Simulation summary

[DFT (r2SCAN)] Ge(001)/TiGe2(010) heterointerface with C atoms occupying Ge sites, 1.24×10¹⁴ per cm² (remark: another sort of site lies lower; the contact is strongly strained; an idealized interface; this method failed its lab check): energy at the Ge site in bulk TiGe2 relative to the main interface site = 2.60 eV, relative energy of an interstitial in the bulk of TiGe2 (main interface site as zero) = 1.53 eV
[HSE06+SOC] MgSc2HfN4 (space group #10), holes in the valence band: S at carrier concentration 1e+18 cm⁻³ and T = 600 K = 597 μV/K, S at carrier concentration 1e+19 cm⁻³ and T = 600 K = 406 μV/K, S at carrier concentration 1e+20 cm⁻³ and T = 600 K = 225 μV/K, S at carrier concentration 1e+21 cm⁻³ and T = 600 K = 88 μV/K
[DFT (r2SCAN)] ScNb2Al (space group #123): free-carrier plasma energy without interband screening = 3.58 eV, lowest bare plasma energy over all polarisations = 3.51 eV, lowest plasmon energy = 17.02 eV, plasmonic quality factor −ε1/ε2 at 633 nm = 0.13, αs (opaque sample) = 37 %, VLT (10 nm film) = 20 %
[DFT (r2SCAN)] Sc2Ag3In3 (space group #47): Drude plasma frequency = 5.00 eV, root-mean-square Fermi velocity = 5.32 ×10⁵ m/s, bulk resistivity × electron mean free path = 11.5 ×10⁻¹⁶ Ω m², ωp,min = 4.43 eV, maximum plasma frequency = 5.71 eV, resistivity scaling figure of merit ρλ for the best axis = 9.18 ×10⁻¹⁶ Ω m²
[r2SCAN+rVV10 with HSE06 band edges] bilayer with CaFI on top of PtSSe: band offset CBM(CaFI) − CBM(PtSSe) = 2.08 eV
[DFT (r2SCAN)] Sc3Se4 (space group C2/m): mean Bader charge on scandium atoms = 1.73 e, mean Bader charge on selenium atoms = -1.30 e
[r2SCAN+SOC] SnGeO3 (space group P21/c), holes: S at carrier concentration 1e+18 cm⁻³ and T = 600 K = 664 μV/K, S at carrier concentration 1e+19 cm⁻³ and T = 600 K = 466 μV/K, S at carrier concentration 1e+20 cm⁻³ and T = 600 K = 271 μV/K, S at carrier concentration 1e+21 cm⁻³ and T = 600 K = 96 μV/K
[DFT (r2SCAN)] UCoAs2 (space group #129): density of states at the Fermi energy = 0.56 per eV per atom
[HSEsol] CsLu(AsO4)F (space group #33): calculated band gap = 6.13 eV
[r2SCAN+rVV10] Cu(IO3)2·2H2O (space group #14): E above hull = 0.0 meV per atom, atomization energy per atom = 3.32 eV atom⁻¹, crystal density = 4.42 g/cc, formation energy with SOC = -0.696 eV atom⁻¹
[hybrid DFT (HSE06)] Al2GeS (space group #122): optical permittivity ε_opt = 8.68, refractive index (RI) = 2.95, birefringence δ = 0.081, below-gap reflectance = 0.243, electronic polarizability volume = 15.0 Å³ per formula unit
[DFT (r2SCAN)] V12WAl3 (space group #47): maximum sphere-projected spin moment = 0.44 μB
[PET-OMat-S (machine-learned potential)] MgPd3Ag2 (space group #164): bulk elastic modulus = 116 GPa
[DFT (r2SCAN)] Ti2AlSn3 (space group Amm2): intensity reflection coefficient at 450 nm = 51 %, intensity reflection coefficient at 550 nm = 52 %, intensity reflection coefficient at 633 nm = 51 %, intensity reflection coefficient at 650 nm = 51 %
[DFT (r2SCAN)] YScNiRu (space group #216): volume = 17.7 Å³ per atom
[r2SCAN+rVV10] Rb2CePuS4 (space group #10): calculated band gap = 0.30 eV